formula  space group  case  experimental value  theory  remark  result
rhombohedral Ga1 Ge1 Mn2 Rh4  R-3m, #166  -  -  DFT-r2SCAN  -  log-log slope of magnetic moment versus volume 0.25; bulk modulus 204 GPa
TiO2-II  Pbcn, #60  point defect N(O), in the growth that favours it most  -  r²SCAN with HSE06 band edges  further charges may be stable  E_form at the VBM (q = +3) -2.82 eV; E_form at the VBM (q = +2) -0.96 eV; E_form at the VBM (q = +1) 0.57 eV; E_form at the VBM (q = 0) 2.42 eV; E_form at the VBM (q = -1) 4.17 eV
tetragonal Co1 Fe1 Si1 Zn1  P4/mmm, #123  1 + 1 superlattice  -  PBEsol+DMFT  -  maximum long-time d-shell magnetic moment in the paramagnetic phase 0.322 μ_B; highest instantaneous on-site magnetic moment of the d electrons 1.643 μ_B; quasiparticle mass enhancement 1/Z 1.464
cubic Cu4 In1 Tb1  F-43m, #216  -  -  DFT-r2SCAN  -  PDOS(E_F) of terbium 5d orbitals per eV per atom of Tb 0.058; PDOS(E_F) of copper 3d orbitals per eV per atom of Cu 0.010; PDOS(E_F) of indium 5s orbitals per eV per atom of In 0.00; PDOS(E_F) of indium 5p orbitals per eV per atom of In 0.080
tetragonal ordered TlI0.5Br0.5  P4/mmm, #123  -  TlI0.5Br0.5 (phase not stated): refractive index 2.567 (at 589 nm)  r²SCAN+rVV10 shifted to the HSE06 gap  -  refractive index perpendicular to the c axis at 589 nm 2.47; refractive index n_c at 589 nm 2.46
cubic Al1 Pd6 Y12  Im-3, #204  -  -  DFT-r2SCAN  -  Re(ε) at 633 nm -3.5; ε″(633 nm) 18
tetragonal Mo1 Nb2 Rh1  P4/mmm, #123  -  -  DFT-r2SCAN  -  ρλ along the worst axis 8.76 ×10⁻¹⁶ Ω m²
monoclinic Ca1 F8 In2  C2/m, #12  point defect H(i)  -  r²SCAN with HSE06 band edges  -  spectral width of the emission at T = 300 K (h⁺ capture, initial q = 0) 0.89 eV
tetragonal Co1 Ru1 Sc1 Zr1  P4mm, #99  -  -  DFT-HSE06  -  ΔH_f -0.52 eV/atom
tetragonal Ag1 Al1 Te4 Zn2  I-42m, #121  -  -  r²SCAN and r²SCAN+rVV10  -  max. polar LO freq. 330 cm-1
tetragonal Au1 C1 Sc2 Y1  P4/mmm, #123  -  -  DFT-r2SCAN  -  unscreened Drude plasma frequency ħω_p 2.96 eV; lowest bare plasma energy over all polarisations 2.00 eV; lowest-energy plasmon 12.83 eV; solar absorptance at zero transmittance 54 %; light transmittance τ_v of a 10 nm layer 32 %; hyperbolic bandwidth 0.00 eV
BaRhOF4  Pbcm  -  -  DFT-r2SCAN  -  theoretical density 5.59 g cm⁻³